Simulation summary

AgZn3V4O12 (R-3), gap: own, wavelength: 365, period: 100, width: 30, height: 150 by Meep, on r2SCAN+U → extinction ratio of the wire grid at 365 nm 15.7 dB, wire-grid transmission for the passed polarisation at 365 nm 70 %
intermetallic ScTaRu2 (No. 225), gap: HSE06, wavelength: 365, period: 100, width: 30, height: 150 by Meep, on PBEsol → extinction ratio of the wire grid at 365 nm 44.8 dB, wire-grid transmission for the passed polarisation at 365 nm 62 %
Mn7IrO16 (manganese iridium oxide) (No. 65), gap: HSE06, wavelength: 365, period: 100, width: 30, height: 150 by Meep, on r2SCAN+U → extinction ratio of the wire grid at 365 nm 23.3 dB, wire-grid transmission for the passed polarisation at 365 nm 68 %
intermetallic Tb2MgNi2 (No. 127) by Meep, on r2SCAN+rVV10 → extinction ratio of the wire grid at 365 nm 23.4 dB, wire-grid transmission for the passed polarisation at 365 nm 68 %
Li4CuAgSb2 (P2/m) by Meep, on r2SCAN+rVV10 → extinction ratio of the wire grid at 365 nm 31.4 dB, wire-grid transmission for the passed polarisation at 365 nm 65 %
FeNb11O12 (iron niobium oxide) (No. 139), gap: HSE06, wavelength: 365, period: 100, width: 30, height: 150 by Meep, on r2SCAN+U → extinction ratio of the wire grid at 365 nm 20.7 dB, wire-grid transmission for the passed polarisation at 365 nm 64 %
Ag2GeTeSe2 (No. 44) by Meep, on r2SCAN → extinction ratio of the wire grid at 365 nm 20.3 dB, wire-grid transmission for the passed polarisation at 365 nm 70 %
Ba4NdIr3O12 (barium neodymium iridium oxide) (No. 12), gap: own, wavelength: 365, period: 100, width: 30, height: 150 by Meep, on r2SCAN with the gap of VASP's r2SCAN → extinction ratio of the wire grid at 365 nm 3.6 dB, wire-grid transmission for the passed polarisation at 365 nm 86 %
intermetallic Mg2Ga (No. 190) by Meep, on r2SCAN → extinction ratio of the wire grid at 365 nm 28.7 dB, wire-grid transmission for the passed polarisation at 365 nm 81 %
Ni3Pt3Rh4Ir2O18 (No. 143) by Meep, on r2SCAN+U with the gap of HSE06 → extinction ratio of the wire grid at 365 nm 27.6 dB, wire-grid transmission for the passed polarisation at 365 nm 66 %